DFT results

Crystal, Symmetry, Method, Result
rhombohedral indium rhodium fluoride InRhF₆, "R-3, rhombohedral", HSE06, "cell volume V (hexagonal axes, 24 atoms) 331.2 Å³"
orthorhombic GeLaNO₂, "I2₁2₁2₁, orthorhombic", PBEsol, conventional cell volume (20 atoms) 230.9 Å³; volume per atom 11.55 Å³
cubic Sb, "Fm-3m, cubic", CHGNet 0.3.0 (machine-learned potential), unit cell volume 109.9 Å³; number of atoms in the cell 4
monoclinic Ge₅Ni₈Si₃, "Pm, monoclinic", PBE, unit cell volume 210.7 Å³; number of formula units Z 1; volume per atom 13.17 Å³